Calculated properties

According to r²SCAN + SOC, n-type carriers in BaAg2SnSe2S2 in C2 (remark: The undoped crystal's own electrons and holes change the coefficient by 10 μV/K or more up to 10¹⁸ per cm³ at 900 K, and the second set's often at heavier doping and lower temperature too. Those values hang on the gap, and on giving electrons and holes the same relaxation time. r2SCAN usually makes a gap too narrow. HSE06 gives these bands a gap of 1.14 eV) has a Seebeck coefficient α for a doping density of 1e+18/cm³ at 300 K of -340 uV/K, a Seebeck coefficient α for a doping density of 1e+19/cm³ at 300 K of -158 uV/K and a Seebeck coefficient α for a doping density of 1e+20/cm³ at 300 K of -44 uV/K.
According to r²SCAN+rVV10, C36H28N2NiO2 in P-1 has a principal EFG component V_zz at the N site of 3.37 ×10²¹ V/m², a N-site field-gradient asymmetry parameter of 0.74, an absolute value of eQV_zz/h at the nitrogen nucleus of 1.67 MHz, a highest NQR transition frequency for N of 1.56 MHz, a principal EFG component V_zz at the Ni site of -15.5 ×10²¹ V/m² and a Ni-site field-gradient asymmetry parameter of 0.52.
At the HSE06 level, Li replacing Sr in Sr2ZnS3 in Pnma (4c site (0.24, 0.25, 0.96)) (remark: further charges may be stable) shows a (1+/1-) CTL above the VBM of 0.57 eV and a (1+/1-) CTL below the CBM of 2.81 eV.
At the r²SCAN level, a (010)-oriented surface of Ba4InNbO8 in Cmmm shows a surface energy per unit area of 0.58 J/m².
At the r²SCAN+rVV10 level, P63/mmc V2AlC(0001) on Fm-3m MgO(100), fit 2 shows a smallest cross-interface atomic separation of 2.41 angstrom and a potential step due to the interface dipole of 2.75 eV.
According to r²SCAN, CaMgAgGa2 in I-4m2 has an interband contribution to ε_2 at 3 eV of 6.8 and an interband contribution to ε_2 at 5 eV of 5.2.
According to vdW-DF-cx, Na2MnSnS4 in I-4 (on the lattice of Na2MnSnSe4) has a calculated band gap of 1.15 eV. Experimentally, unstrained NaSn0.5Mn0.5S2 (alloy, trigonal, R-3m) has a band gap of 0.7 eV.
At the r²SCAN level, MoCr3 in Fm-3m shows a real part of the relative permittivity at 633 nm of 26 and an imaginary relative permittivity (2nk) at 633 nm of 36.
At the r²SCAN level, Ca2SiS4 in Ama2 shows an E above hull of 38 meV per atom, a cohesion energy of 4.68 eV atom⁻¹ and a ρ_calc of 2.47 g/cm^3.
At the r²SCAN level, cuprostibite (dicopper antimonide) shows a ρ_calc of 8.53 g/cm^3, a cohesion energy of 3.41 eV atom⁻¹ and a density of states at the Fermi level of 0.273 per eV per atom. Measurements on it find a density of 8.339 g/cm³.
At the r²SCAN level, CuAl in Pmmn shows a reflectance at 450 nm of 70 %, a reflectance at 550 nm of 68 %, a reflectance at 633 nm of 67 % and a reflectance at 650 nm of 67 %.
According to r²SCAN+rVV10, AlSiAsS in P3m1 has a m_e* of 0.56 m_0.
At the HSE06 + SOC level, holes in 4H-AlN in P63mc shows a Seebeck coefficient α for a doping density of 1e+18/cm³ at 900 K of 808 uV/K, a Seebeck coefficient α for a doping density of 1e+19/cm³ at 900 K of 610 uV/K, a Seebeck coefficient α for a doping density of 1e+20/cm³ at 900 K of 414 uV/K and a Seebeck coefficient α for a doping density of 1e+21/cm³ at 900 K of 232 uV/K.
According to PBEsol, BaPdAgGa in R3m has a lowest optical-branch frequency at the BZ center (negative for an imaginary mode) of 56.53 cm-1.
According to revPBE+D3, ThCr2Si2-type LaPd2As2 has a ΔH_f of -0.93 eV atom⁻¹.
According to r²SCAN + SOC, NiPd3 in Pm-3m has a m_L(Ni) with spins along the a direction of 0.088 μB and a m_L(Pd) with spins along the a direction of 0.036 μB.
At the r²SCAN level, Sr2Pd4Sb3P in P-4m2 shows a DOS at the Fermi level of 0.45 per eV per atom.
At the r²SCAN level, La6FePd2 in P2_1/c shows a net magnetic moment μ of 0.12 μ_B/atom.
At the r²SCAN+U level, Al4VO7 in Cmcm shows a stiffness matrix element C44 of 52.9 GPa, a stiffness matrix element C55 of 69.9 GPa and a stiffness matrix element C66 of 49.2 GPa.
According to r²SCAN + SOC, electrons in C2H3KN8O2 in P-1 has a Seebeck coefficient α for a doping density of 1e+18/cm³ at 300 K of -643 uV/K, a Seebeck coefficient α for a doping density of 1e+19/cm³ at 300 K of -445 uV/K and a Seebeck coefficient α for a doping density of 1e+20/cm³ at 300 K of -249 uV/K.
At the r²SCAN+rVV10 level, Y5SiTe5 in C2/m shows a principal EFG component V_zz at the Si site of 1.73 ×10²¹ V/m² and a Si-site field-gradient asymmetry parameter of 0.13.
According to r²SCAN, Y3Pd7Si4 in C2/m has a bulk modulus B of 137 GPa.
According to r²SCAN+rVV10, Ba2AuBi2 in C2/m has a ρλ along the worst axis of 792 ×10⁻¹⁶ Ω m².
At the r²SCAN level, Ca3Ag2Au2 in Cmmm shows a stiffness matrix element C11 of 69.3 GPa, a stiffness matrix element C12 of 41.2 GPa, a stiffness matrix element C13 of 40.3 GPa, a stiffness matrix element C22 of 84.2 GPa, a stiffness matrix element C23 of 28.8 GPa and a stiffness matrix element C33 of 58.4 GPa.